First-principles data

BiNi2InO6 [R3]
functional: r²SCAN+U and HSE06
elastic constant (C15): -0.4 GPa

Ti3NbAl3 [P63/m]
functional: DFT-r2SCAN
electrons per atom (filled shells, Ti 3d): 2.9
band centre from the Fermi level (filled shells, Ti 3d): -1.51 eV
electrons per atom (filled shells, Nb 4d): 4.6
band centre from the Fermi level (filled shells, Nb 4d): -2.01 eV
electrons per atom (filled shells, Al 3p): 2.3
band centre from the Fermi level (filled shells, Al 3p): -3.14 eV

Ru6PdP4 [P-6m2]
functional: DFT-r2SCAN
nearest neighbours (Ru–P): 2.29 Å
nearest neighbours (Pd–P): 2.83 Å

Tl3BS3 [P2_1/m]
functional: DFT-r2SCAN
mean longitudinal polar phonon: 19 meV

Np2Mo3Si4 [P2_1/c], 237Np Mössbauer spectrum
functional: DFT-r2SCAN
isomer shift against NpAl2 (Np): -1 mm/s

Rh6SnSb [Fm-3m]
functional: DFT-r2SCAN
mean Bader charge (Rh): -0.27 e
mean Bader charge (Sn): 0.90 e
mean Bader charge (Sb): 0.75 e

Na2CaCoF6 [P2_1/c]
functional: r²SCAN+U
nearest neighbours (Co–F): 2.03 Å
nearest neighbours (Ca–F): 2.22 Å
nearest neighbours (Na–F): 2.28 Å

CaLaSn4 [Cmcm]
functional: DFT-r2SCAN
plasma frequency: 3.22 eV
rms Fermi velocity: 4.81 ×10⁵ m/s
resistivity times mean free path: 24.6 ×10⁻¹⁶ Ω m²
lowest plasma frequency: 2.55 eV
highest plasma frequency: 3.81 eV
resistivity times mean free path along best axis: 18.1 ×10⁻¹⁶ Ω m²